{"formula": "LuWO4", "sg": "P2/c", "xc": "r2SCAN+U", "average QTAIM charge of Lu [e]": 2.27, "average QTAIM charge of W [e]": 2.82, "average QTAIM charge of O [e]": -1.27}